First-principles data

PBEsol gives AlGa2Y4 (R-3m) a bulk elastic modulus of 58 GPa.

r2SCAN gives Eu2ZnP2 (Cmc21) a net magnetic moment μ of 2.80 μ_B/atom.

r2SCAN predicts that MgO4Ru (Pnc2) (remark: may be too low, without LO-TO splitting) has a maximum phonon frequency of 758 cm⁻¹.

r²SCAN+rVV10 predicts that TiAl (101) in contact with BeAl2O4 (100) (remark: this method failed a lab check: a work of adhesion's change between two substrates) has an ideal work of separation of 1.72 J m⁻², a work of adhesion (lesser of the work of separation and twice the metal surface energy) of 1.72 J m⁻² and a θ_c of 99 deg.